{"formula": "Ga5MnZr", "sg": "P4/mmm", "xc": "r²SCAN", "conventional cell volume (Z = 1) [Å³]": 116.3}
{"formula": "In2PSBr", "sg": "P3m1", "xc": "r²SCAN+rVV10", "conventional cell volume (5 atoms) [Å³]": 138.8}